Calculated properties

At the Boltzmann equation in PET-MAD, on a structure that the potential relaxed and DFT didn't level, rhombohedral Cu₃GaAl₂O₆ in R3̄c (temperature: 300) shows an average κL at 300 K (MLIP, BTE) of 22.92 W/(m·K), a largest eigenvalue of the κl tensor at 300 K (MLIP + BTE) of 26.62 W/(m·K), a smallest principal value of the MLIP-based BTE lattice thermal conductivity tensor at 300 K of 21.08 W/(m·K), an anisotropy factor κ_lat(max)/κ_lat(min) at T = 300 K from the BTE with MLIP force constants of 1.26, a direction-averaged LTC in the isotopically pure limit at 300 K (MLP-based phonon BTE) of 23.36 W/(m·K) and an average phonon linewidth-to-frequency ratio at 300 K from the Boltzmann transport equation with a machine-learned interatomic potential of 1.21 %.
At the Boltzmann equation in PET-MAD, on a structure that the potential relaxed and DFT didn't level, monoclinic Cs₃GaOS₂ in P2₁/c (temperature: 300) shows an average κL at 300 K (MLIP, BTE) of 0.42 W/(m·K), a largest eigenvalue of the κl tensor at 300 K (MLIP + BTE) of 0.47 W/(m·K), a smallest principal value of the MLIP-based BTE lattice thermal conductivity tensor at 300 K of 0.38 W/(m·K), an anisotropy factor κ_lat(max)/κ_lat(min) at T = 300 K from the BTE with MLIP force constants of 1.24, a direction-averaged LTC in the isotopically pure limit at 300 K (MLP-based phonon BTE) of 0.42 W/(m·K) and an average phonon linewidth-to-frequency ratio at 300 K from the Boltzmann transport equation with a machine-learned interatomic potential of 6.06 %.
According to Boltzmann equation in PET-OMat, on a structure that the potential relaxed and DFT didn't, monoclinic Li₃HfZr₂TiNi₄In₃Pb in Cm (temperature: 300) has an average κL at 300 K (MLIP, BTE) of 3.87 W/(m·K), a largest eigenvalue of the κl tensor at 300 K (MLIP + BTE) of 4.03 W/(m·K), a smallest principal value of the MLIP-based BTE lattice thermal conductivity tensor at 300 K of 3.75 W/(m·K), an anisotropy factor κ_lat(max)/κ_lat(min) at T = 300 K from the BTE with MLIP force constants of 1.07, a direction-averaged LTC in the isotopically pure limit at 300 K (MLP-based phonon BTE) of 3.95 W/(m·K) and an average phonon linewidth-to-frequency ratio at 300 K from the Boltzmann transport equation with a machine-learned interatomic potential of 0.78 %.
At the Boltzmann equation in PET-MAD, on a structure that the potential relaxed and DFT didn't level, rhombohedral GaAlF₆ in R3̄ (temperature: 300) shows an average κL at 300 K (MLIP, BTE) of 11.37 W/(m·K), a largest eigenvalue of the κl tensor at 300 K (MLIP + BTE) of 13.99 W/(m·K), a smallest principal value of the MLIP-based BTE lattice thermal conductivity tensor at 300 K of 10.06 W/(m·K), an anisotropy factor κ_lat(max)/κ_lat(min) at T = 300 K from the BTE with MLIP force constants of 1.39, a direction-averaged LTC in the isotopically pure limit at 300 K (MLP-based phonon BTE) of 11.40 W/(m·K) and an average phonon linewidth-to-frequency ratio at 300 K from the Boltzmann transport equation with a machine-learned interatomic potential of 1.54 %.
According to Boltzmann equation in PET-MAD, on a structure that the potential relaxed and DFT didn't, cubic GaN in F4̄3m (temperature: 300, grain: 20) has an average κL at 300 K (MLIP, BTE) of 219.97 W/(m·K), a largest eigenvalue of the κl tensor at 300 K (MLIP + BTE) of 219.97 W/(m·K), a smallest principal value of the MLIP-based BTE lattice thermal conductivity tensor at 300 K of 219.97 W/(m·K), an anisotropy factor κ_lat(max)/κ_lat(min) at T = 300 K from the BTE with MLIP force constants of 1.00, a direction-averaged LTC in the isotopically pure limit at 300 K (MLP-based phonon BTE) of 319.56 W/(m·K) and an average phonon linewidth-to-frequency ratio at 300 K from the Boltzmann transport equation with a machine-learned interatomic potential of 0.15 %. Measurements on GaN (P63mc) find a thermal conductivity of 2 W/(cm K) (approximate).
At the Boltzmann equation in PET-MAD, on a structure that the potential relaxed and DFT didn't level, orthorhombic Cs₂AgCdGaSe₄ in Pbcn (temperature: 300) shows an average κL at 300 K (MLIP, BTE) of 0.46 W/(m·K), a largest eigenvalue of the κl tensor at 300 K (MLIP + BTE) of 0.50 W/(m·K), a smallest principal value of the MLIP-based BTE lattice thermal conductivity tensor at 300 K of 0.42 W/(m·K), an anisotropy factor κ_lat(max)/κ_lat(min) at T = 300 K from the BTE with MLIP force constants of 1.18, a direction-averaged LTC in the isotopically pure limit at 300 K (MLP-based phonon BTE) of 0.47 W/(m·K) and an average phonon linewidth-to-frequency ratio at 300 K from the Boltzmann transport equation with a machine-learned interatomic potential of 5.33 %.
At the Boltzmann equation in PET-MAD, on a structure that the potential relaxed and DFT didn't level, orthorhombic CaZnO₂ in Pnma (temperature: 300) shows an average κL at 300 K (MLIP, BTE) of 3.97 W/(m·K), a largest eigenvalue of the κl tensor at 300 K (MLIP + BTE) of 5.65 W/(m·K), a smallest principal value of the MLIP-based BTE lattice thermal conductivity tensor at 300 K of 2.92 W/(m·K), an anisotropy factor κ_lat(max)/κ_lat(min) at T = 300 K from the BTE with MLIP force constants of 1.94, a direction-averaged LTC in the isotopically pure limit at 300 K (MLP-based phonon BTE) of 4.03 W/(m·K) and an average phonon linewidth-to-frequency ratio at 300 K from the Boltzmann transport equation with a machine-learned interatomic potential of 3.63 %.
At the Boltzmann equation in PET-MAD, on a structure that the potential relaxed and DFT didn't level, monoclinic LiCuO₂ in C2/m (temperature: 300) shows an average κL at 300 K (MLIP, BTE) of 13.27 W/(m·K), a largest eigenvalue of the κl tensor at 300 K (MLIP + BTE) of 29.68 W/(m·K), a smallest principal value of the MLIP-based BTE lattice thermal conductivity tensor at 300 K of 4.15 W/(m·K), an anisotropy factor κ_lat(max)/κ_lat(min) at T = 300 K from the BTE with MLIP force constants of 7.15, a direction-averaged LTC in the isotopically pure limit at 300 K (MLP-based phonon BTE) of 13.40 W/(m·K) and an average phonon linewidth-to-frequency ratio at 300 K from the Boltzmann transport equation with a machine-learned interatomic potential of 4.12 %.
According to Boltzmann equation in PET-MAD, on a structure that the potential relaxed and DFT didn't, cassiterite (SnO₂) (temperature: 300) has an average κL at 300 K (MLIP, BTE) of 44.92 W/(m·K), a largest eigenvalue of the κl tensor at 300 K (MLIP + BTE) of 59.66 W/(m·K), a smallest principal value of the MLIP-based BTE lattice thermal conductivity tensor at 300 K of 37.55 W/(m·K), an anisotropy factor κ_lat(max)/κ_lat(min) at T = 300 K from the BTE with MLIP force constants of 1.59, a direction-averaged LTC in the isotopically pure limit at 300 K (MLP-based phonon BTE) of 47.64 W/(m·K) and an average phonon linewidth-to-frequency ratio at 300 K from the Boltzmann transport equation with a machine-learned interatomic potential of 0.70 %. In experiments on it, the thermal conductivity is 30.3 W/(m K) (ceramic, 311 K, 98% SnO2, bulk density 6.62 g/cm3).
According to Boltzmann equation in PET-MAD, on a structure that the potential relaxed and DFT didn't, trigonal MgZnO₂ in P3m1 (temperature: 300, grain: 20) has an average κL at 300 K (MLIP, BTE) of 45.42 W/(m·K), a largest eigenvalue of the κl tensor at 300 K (MLIP + BTE) of 49.21 W/(m·K), a smallest principal value of the MLIP-based BTE lattice thermal conductivity tensor at 300 K of 37.83 W/(m·K), an anisotropy factor κ_lat(max)/κ_lat(min) at T = 300 K from the BTE with MLIP force constants of 1.30, a direction-averaged LTC in the isotopically pure limit at 300 K (MLP-based phonon BTE) of 49.83 W/(m·K) and an average phonon linewidth-to-frequency ratio at 300 K from the Boltzmann transport equation with a machine-learned interatomic potential of 0.83 %.
According to Boltzmann equation in PET-MAD, on a structure that the potential relaxed and DFT didn't, rhombohedral BeAlAsTe in R3m (temperature: 300, grain: 20) has an average κL at 300 K (MLIP, BTE) of 54.36 W/(m·K), a largest eigenvalue of the κl tensor at 300 K (MLIP + BTE) of 58.09 W/(m·K), a smallest principal value of the MLIP-based BTE lattice thermal conductivity tensor at 300 K of 46.90 W/(m·K), an anisotropy factor κ_lat(max)/κ_lat(min) at T = 300 K from the BTE with MLIP force constants of 1.24, a direction-averaged LTC in the isotopically pure limit at 300 K (MLP-based phonon BTE) of 62.93 W/(m·K) and an average phonon linewidth-to-frequency ratio at 300 K from the Boltzmann transport equation with a machine-learned interatomic potential of 0.35 %.
At the Boltzmann equation in PET-MAD, on a structure that the potential relaxed and DFT didn't level, rhombohedral LuBN₂ in R3̄c (temperature: 300) shows an average κL at 300 K (MLIP, BTE) of 4.68 W/(m·K), a largest eigenvalue of the κl tensor at 300 K (MLIP + BTE) of 5.43 W/(m·K), a smallest principal value of the MLIP-based BTE lattice thermal conductivity tensor at 300 K of 4.30 W/(m·K), an anisotropy factor κ_lat(max)/κ_lat(min) at T = 300 K from the BTE with MLIP force constants of 1.26, a direction-averaged LTC in the isotopically pure limit at 300 K (MLP-based phonon BTE) of 4.73 W/(m·K) and an average phonon linewidth-to-frequency ratio at 300 K from the Boltzmann transport equation with a machine-learned interatomic potential of 1.61 %.